DFT results

According to r²SCAN with independent particles and HSE06's gap, In8SiO14 in Pmc21 has a variation of the optical absorption onset with polarisation of 0.26 eV, an ion-clamped dielectric constant within the independent-particle approximation (IPA) of 3.54, a photovoltaic efficiency limit for an absorber thickness of 500 nm of 6.7 % and an abs. coeff. (589 nm) of 0.00 per μm.
According to r²SCAN with independent particles and HSE06's gap, NbZn2LaN4 in I-42m has a variation of the optical absorption onset with polarisation of 0.05 eV, an ion-clamped dielectric constant within the independent-particle approximation (IPA) of 7.09, a photovoltaic efficiency limit for an absorber thickness of 500 nm of 0.7 % and an abs. coeff. (589 nm) of 0.00 per μm.